DFT results

We ran r2SCAN+rVV10 on tetragonal Th2Sb2AsS in P4/nmm and found that its calculated band gap is 0.00 eV. When tetragonal Li4SeS in P4/mmm is calculated with GW (G0W0@PBE), the calculated band gap is 4.47 eV. When orthorhombic CdZn2Te3 in C2221 ((100) biaxial strain, ε = +1.5%) is calculated with revPBE+D3, the calculated band gap is 1.10 eV. When cubic beryllium telluride in F-43m (uniaxial strain ε = -2% along [111]) is calculated with GW (G0W0@PBE), the calculated band gap is 2.56 eV. When unstrained BeTe (zinc blende, F-43m) is measured, the band gap is 2.8 eV (300 K, indirect, optical reflection). When In4P3Bi in I-42m is calculated with PBEsol, the calculated band gap is 0.00 eV. When cubic AsB3N4 in P-43m (in the unit cell of InB3N4) is calculated with PBEsol, the calculated band gap is 0.00 eV. We ran HSE06@PBE on wurtzite zinc oxide in P63mc (under 2.5 GPa) and found that its calculated band gap is 2.62 eV. Measurements on ZnO (wurtzite, P63mc) at ambient pressure find a band gap of 3.2 eV. When tetragonal CZTSe in I-42m is calculated with HSE06, the calculated band gap is 0.60 eV. In experiments on Cu2ZnSnSe4 (tetragonal, I-4), the band gap is 1.0 eV. We ran LAK on hexagonal CaMg4Hf in P-6m2 and found that its calculated band gap is 0.00 eV. We ran GW (G0W0@PBE) on tetragonal KLiSe in P4/nmm and found that its calculated band gap is 4.26 eV. When cubic Rb2TlScF6 in Fm-3m is calculated with r2SCAN0, the calculated band gap is 7.08 eV. When HoRhSn in P-62m is calculated with r²SCAN (remark: 4f levels left out), the calculated band gap is 0.00 eV. When orthorhombic AcThS3 in Pnma is calculated with r2SCAN+rVV10, the calculated band gap is 0.00 eV. We ran r²SCAN on triclinic LiTaOF4 in P1 and found that its calculated band gap is 5.16 eV. We ran r²SCAN on rhombohedral Ca2Pd3B in R-3m and found that its calculated band gap is 0.00 eV. We ran r²SCAN on GdRhAl4Si2 in P4/mmm and found that its calculated band gap is 0.00 eV. When ZnInAsTe in Pmn21 is calculated with r2SCAN+rVV10, the calculated band gap is 0.85 eV. We ran r²SCAN on rhombohedral MgGaCl3 in R3m and found that its calculated band gap is 4.47 eV. We ran rSCAN on TaMnFe4 in P63mc and found that its calculated band gap is 0.00 eV. When hexagonal TiCoP in P-62m is calculated with r²SCAN, the calculated band gap is 0.00 eV. We ran DD-RSH-CAM with spin-orbit coupling on orthorhombic RbHTe in Pmc21 and found that its calculated band gap is 3.54 eV. When GdCoSi2 in Cmcm is calculated with r²SCAN, the calculated band gap is 0.00 eV. When NaLiCdSe2 in P3m1 is calculated with HSE06, the calculated band gap is 2.06 eV. When ScPdAs in F-43m is calculated with HSE06, the calculated band gap is 0.77 eV. When trigonal Li2BaGeO4 in P3121 is calculated with DD-r2SCANH with spin-orbit coupling, the calculated band gap is 7.23 eV. We ran HSE06 on monoclinic NaVMoO6 in P21/m and found that its calculated band gap is 4.16 eV. We ran HSEsol on tetragonal BeZnS2 in P-4m2 and found that its calculated band gap is 3.97 eV. We ran HSE06 with spin-orbit coupling on PaCI in P4/nmm and found that its calculated band gap is 1.68 eV. When cinnabar-type HgSe in P3221 is calculated with GW (G0W0@PBE), the calculated band gap is 1.15 eV. Experimentally, HgSe (F-43m) has a band gap of 0.0 eV (zero-gap material). We ran DD-r2SCANH with spin-orbit coupling on monoclinic SrTa2V2O11 in Cm and found that its calculated band gap is 5.12 eV. When orthorhombic LaAs2O4I in Amm2 is calculated with G0W0 with spin-orbit coupling, the calculated band gap is 3.68 eV. When galena (PbS) in Fm-3m is calculated with r²SCAN, the calculated band gap is 0.70 eV. Experimentally, PbS (Fm-3m) has a band gap of 0.4 eV (galena).